[r2SCAN] Al5CuRh6 (space group #65): absorption cross section per unit volume of a small sphere in water from 400 to 700 nm = 16 μm²/μm³, absorption cross section per unit volume of a small sphere in water from 700 to 1350 nm = 6.0 μm²/μm³
[r2SCAN] Cu2Mg3La2 (space group #12): absorption cross section per unit volume of a small sphere in water from 400 to 700 nm = 22 μm²/μm³, absorption cross section per unit volume of a small sphere in water from 700 to 1350 nm = 4.9 μm²/μm³
[r2SCAN] AgSc2YC (space group #123): absorption cross section per unit volume of a small sphere in water from 400 to 700 nm = 16 μm²/μm³, absorption cross section per unit volume of a small sphere in water from 700 to 1350 nm = 7.0 μm²/μm³
[r2SCAN] ScHf3Ru4 (space group Pmmm): absorption cross section per unit volume of a small sphere in water from 400 to 700 nm = 11 μm²/μm³, absorption cross section per unit volume of a small sphere in water from 700 to 1350 nm = 5.0 μm²/μm³
[r2SCAN] IrNdSi3 (space group #107): absorption cross section per unit volume of a small sphere in water from 400 to 700 nm = 12 μm²/μm³, absorption cross section per unit volume of a small sphere in water from 700 to 1350 nm = 4.7 μm²/μm³
[r2SCAN] Ru2YGe3 (space group #63): absorption cross section per unit volume of a small sphere in water from 400 to 700 nm = 13 μm²/μm³, absorption cross section per unit volume of a small sphere in water from 700 to 1350 nm = 5.9 μm²/μm³
[r²SCAN+U] Mn2Nd2BaO7 (space group #139): absorption cross section per unit volume of a small sphere in water from 400 to 700 nm = 9.1 μm²/μm³, absorption cross section per unit volume of a small sphere in water from 700 to 1350 nm = 17 μm²/μm³
[r2SCAN] FeTi6S2 (space group #189): absorption cross section per unit volume of a small sphere in water from 400 to 700 nm = 13 μm²/μm³, absorption cross section per unit volume of a small sphere in water from 700 to 1350 nm = 3.8 μm²/μm³
[r2SCAN] Fe2NbGa (space group P4/mmm): absorption cross section per unit volume of a small sphere in water from 400 to 700 nm = 11 μm²/μm³, absorption cross section per unit volume of a small sphere in water from 700 to 1350 nm = 3.0 μm²/μm³
[r2SCAN] Cu7Ag2 (space group I4/mmm): absorption cross section per unit volume of a small sphere in water from 400 to 700 nm = 29 μm²/μm³, absorption cross section per unit volume of a small sphere in water from 700 to 1350 nm = 1.1 μm²/μm³
[r2SCAN] Ni7Ce2P4 (space group #31): absorption cross section per unit volume of a small sphere in water from 400 to 700 nm = 17 μm²/μm³, absorption cross section per unit volume of a small sphere in water from 700 to 1350 nm = 5.3 μm²/μm³
[r2SCAN] Zr3Hf3ScN8 (space group #166): absorption cross section per unit volume of a small sphere in water from 400 to 700 nm = 14 μm²/μm³, absorption cross section per unit volume of a small sphere in water from 700 to 1350 nm = 27 μm²/μm³